Computed values

## LiNbO3-type ZnTiO3 (space group R3c, no. 161)
r²SCAN results
compressive thermal stress along a per unit temperature rise in a fixed cell at room temperature: 4.9 MPa/K
thermal pressure coefficient along the b axis at room temperature: 4.9 MPa/K
c-axis thermal pressure coefficient at room temperature: 3.7 MPa/K

## Rh2CoSn (space group I4/mmm, no. 139)
r²SCAN results
compressive thermal stress along a per unit temperature rise in a fixed cell at room temperature: 5.2 MPa/K
thermal pressure coefficient along the b axis at room temperature: 5.2 MPa/K
c-axis thermal pressure coefficient at room temperature: 6.3 MPa/K

## CaAg2Ge2 (space group I4/mmm, no. 139)
r²SCAN results
compressive thermal stress along a per unit temperature rise in a fixed cell at room temperature: 4.0 MPa/K
thermal pressure coefficient along the b axis at room temperature: 4.0 MPa/K
c-axis thermal pressure coefficient at room temperature: 3.9 MPa/K